DFT results

Q: What does DFT-r2SCAN give for Ru₅TiHf₄ in P4/mmm?
A: The ħω_p (intraband, unscreened) is 4.10 eV, the minimum Drude plasma frequency over polarization directions is 3.88 eV, the lowest bulk plasmon energy is 12.89 eV, the total solar absorptance of an opaque surface is 47 %, the luminous transmittance T_lum for a 10 nm thin film is 18 % and the hyperbolic window width is 0.00 eV.